formula  symmetry  case  theory  remark  result
Al7As2Sb5  #160  +1% axial strain in the [11-20] direction  GGA-PBEsol  without LO-TO splitting  highest optical phonon frequency at Γ 358 cm^-1
YScPd2  #225  neutral missing scandium atom (v_Sc), 32-atom host supercell  HISS  -  DOS near EF (about ±0.4 eV) 0.489 states/eV per atom